Compound  Symmetry  Functional  Result
MgTiPtIr  F-43m  PET-OMat-S (machine-learned potential)  conventional cell volume (Z = 4) 246.5 Å³
LiMgMoF6  Cm  r2SCAN+U  cell volume V 218.2 Å³; number of formula units Z 2
Cs₂O₃Pb  Cmcm, #63  PBEsol  unit-cell volume (Z = 4) 531.2 Å³
GeSi4C4Sn  P3m1  PET-MAD-S 1.6 (machine-learned potential)  unit-cell volume 132.0 Å³; number of formula units Z 1
NiSi  P63/mmc  PBEsol  cell volume V (Z = 2) 59.82 Å³; volume per atom 14.95 Å³
RhO2  P42/mnm  PBEsol  cell volume V 61.83 Å³; number of formula units Z 2; volume per atom 10.30 Å³
Ge₂HfSi₂Ti  C2, #5  PET-OMAD-S (machine-learned potential)  cell volume 187.9 Å³; number of atoms in the cell 12
fcc Co  -  MACE-MPA-0 (machine-learned potential)  unit-cell volume (4 atoms) 43.60 Å³; volume per atom 10.90 Å³
CoPS₃  C2/m, #12  r2SCAN0  cell volume 407.0 Å³; number of formula units Z 4; volume per atom 20.35 Å³
Bi₃S₂SbSe₄  Pm, #6  HSE06+D3(BJ)  volume of the unit cell 259.6 Å³; number of atoms in the cell 10; volume per atom 25.96 Å³
La2Pd6GaB  Pmmn  r2SCAN  volume of the unit cell (20 atoms) 368.4 Å³
Ta3AlC2  P63/mmc  MACE-MPA-0 (machine-learned potential)  cell volume V 157.7 Å³; number of formula units Z 2